Simulation summary

[HSE (33% exact exchange) defect energies in mass action] CuBr with a CuI content of 35% and lithium doping of 10^17.5 cm⁻³, for a growth temperature of 220 °C and an anion share of 1: log10 of the solubility per cm³ = 21.20, supersaturation = -0.362 eV